formula, space group, system, method, ΔHf [eV atom⁻¹]
CaMgAu, P4/nmm, -, DFT (r2SCAN), -0.66
Mg2CdZnS4, P3m1, P3m1 order with 30% unlike pairs, DFT (r2SCAN), -1.25